First-principles data

1. NH4Cd2ClF4 (space group Pnma): r2SCAN+rVV10 magnetic moment 0.00 μB/formula unit
2. Fe6CoPtPd2Ni2 (space group No. 8): PBEsol (remark: another spin order may be lower) magnetic moment 19.98 μB/formula unit